First-principles data

* MoAlSi (space group P3₂12): DFT (PBEsol) cell volume V (Z = 3) 126.7 Å³